DFT results

Compound	Space group	Case	Functional	Remark	Surface formation energy [J m⁻²]
CuGe12Si16P3(010) surface	#1	-	r2SCAN	-	1.20
BAs3O6	P21	(101) surface	r2SCAN	-	0.42
CrZn3N4(120) surface	#31	no spin	r2SCAN	-	1.13
SnPtPr(20-21) surface	#189	-	r2SCAN	-	1.10
SnInPt4(102) surface	#26	-	r2SCAN	-	1.16
Ge3P4(311) surface	#215	-	r2SCAN	may be polar	0.73
Zr2CAs(10-10) surface	#194	-	r2SCAN	-	1.41
strontium orthostannate(001) surface	#64	-	r2SCAN	-	1.05
AlYLaMg(110) surface	#216	7.9 Å film	r2SCAN	-	1.02
Bi3SbSe4S4(010) surface	#8	-	r²SCAN+rVV10	-	0.53
TiAl2Ge	I4/mmm	(110) surface	r2SCAN	-	1.31
NiPd(001) surface	#12	4.3 Å film	r2SCAN	doubtful: it includes the strain energy of another functional's geometry	1.95
SrAgCu	P-6m2	(11-20) surface, 11.2 Å film	PET-OMAD-S (machine-learned potential)	-	0.79
Zn4B6O13(110) surface	#217	-	r²SCAN+rVV10	may be polar	1.87
Sc2MgCu2	P4/mbm	(001) surface	r2SCAN	-	1.37
YPt2Pd3	R-3m	(0001) surface, 14.0 Å film	PBEsol	-	1.62
aluminum selenide(310) surface	#36	-	r2SCAN	-	0.40
GaV3N(131) surface	#63	-	r2SCAN	-	2.19
Ba3ZnO4	R-3c	(10-11) surface, ending in half a plane of O over Ba	r2SCAN	-	0.90
CaP4O11(10-1) surface	#14	half a plane of O termination above half a plane of O and PO	r2SCAN	-	0.63
Zr4AsN2S(11-20) surface	#187	6.8 Å film	vdW-DF2	doubtful: it includes the strain energy of another functional's geometry	1.41
calcium telluride(10-10) surface	#194	-	r2SCAN	-	0.51
α-copper(II) arsenate(10-2) surface	#14	-	r2SCAN	-	0.73
NbBa2Li3N4(001) surface	#15	Li termination above BaN	r2SCAN	-	0.92